Calculations on triclinic TlSe2F9 (P-1) with r2SCAN+rVV10 yield a Bader volume averaged over Tl sites of 27.8 Å3, a Bader volume averaged over Se sites of 12.2 Å3 and a Bader volume averaged over F sites of 14.3 Å3.

Calculations on orthorhombic Y2Ag7 (Cmcm) with r²SCAN yield an EFG Vzz (Y) of -1.84 ×10²¹ V/m² and an Y-site field-gradient asymmetry parameter of 0.31.

With r2SCAN+rVV10, we obtain for the (001) surface of tetragonal Si2BP (I-42d) a γ_surf of 1.92 J/m^2.

With r2SCAN+rVV10, we obtain for monoclinic Sb2AsS2 (C2/m) an in-plane me* of 0.94 m0, an electron DOS effective mass of 0.41 m0, an effective density of states in the conduction band at 300 K of 6.6e+18 cm^-3, a gap to the next-higher conduction band of 0.52 eV, a hole effective mass mp* of 0.34 m0 and an in-plane hole effective mass of 0.37 m0.

With r2SCAN+U, we obtain for orthorhombic Li2Fe2SiO6 (C222) an electron DOS effective mass of 15 m0, an effective density of states in the conduction band at 300 K of 1.5e+21 cm^-3, a separation between the lowest conduction band and the next one of the same spin of 0.00 eV, a hole effective mass mp* of 3.4 m0, a mdh* of 3.3 m0 and a VB effective density of states at 300 K of 1.5e+20 cm^-3.

Calculations on Tc(0001)/NbIr(101) with r2SCAN+rVV10 yield an interface separation energy of 5.19 J/m^2, a d_min (film–substrate) of 2.69 Å and a ΔΦ (Tc relative to NbIr) of 0.261 eV.

With r2SCAN+rVV10, we obtain for rhombohedral La7CoCl12 (R-3) an energy above hull (E_hull) of 109 meV per atom, a cohesion energy of 4.78 eV atom⁻¹ and a density of 3.65 g/cc.

With r²SCAN, we obtain for monoclinic Sr2Ag3RuO6 (C2/m) an energy above hull (E_hull) of 38 meV per atom, a cohesion energy of 4.43 eV atom⁻¹ and a density of 5.81 g/cc.

Calculations on a missing Ti atom in monoclinic lithium hexatitanate (Li2Ti6O13) (C2/m) (4i site at (0.23, 0, 0.77), under the growth conditions most favorable for the defect) with r2SCAN with HSE06 band edges (remark: further charges may be stable) yield a formation energy at the VBM for charge state +4 of 0.47 eV, a formation energy at the VBM for charge state +3 of 1.33 eV, a formation energy at the VBM for charge state +2 of 2.50 eV, a formation energy at the VBM for charge state +1 of 3.88 eV, a formation energy at the VBM for charge state 0 of 5.34 eV and a formation energy at the VBM for charge state -1 of 6.52 eV.

With r²SCAN, we obtain for monoclinic SrCF (C2/m) a linear pressure coefficient of Eg of -81.5 meV/GPa, a theoretical volumetric deformation potential of the energy gap of 4.60 eV, a theoretical hydrostatic deformation potential of the lowest direct gap (dE/d ln V) of 3.55 eV and a bulk modulus of 56.4 GPa.

With r2SCAN + spin-orbit coupling, we obtain for triclinic Ge3Si13 (P1) (remark: The undoped crystal's own electrons and holes change the coefficient by 10 μV/K or more up to 10¹⁹ per cm³ at 900 K, and the second set's often at heavier doping and lower temperature too. Those values hang on the gap, and on giving electrons and holes the same relaxation time. r2SCAN usually makes a gap too narrow. HSE06 gives these bands a gap of 1.06 eV) an intrinsic Seebeck coefficient at 600 K with DOS scattering of 82 uV/K and an intrinsic Seebeck coefficient at 900 K with DOS scattering of 68 uV/K.

Calculations on Ca2InSbO6 (P21/c) with r²SCAN yield a K/μ of 1.98, a longitudinal wave velocity of 6.93 km s⁻¹, a speed of sound (transverse waves) of 3.81 km s⁻¹, an average elastic wave velocity vm of 4.24 km s⁻¹, a TD of 545 K and a κL,min of 1.5 W m⁻¹ K⁻¹.